Crystal	Space group	Theory	DOS at the Fermi level (SOC included) [per eV per atom]
ThAg$_{3}$Br$_{8}$	R$\bar{3}$m	r2SCAN+rVV10	0.66